Simulation summary

intermetallic Ti3Au2Al (space group P4/mmm, #123) by DFT (r2SCAN) → states at the Fermi level 0.56 per eV per atom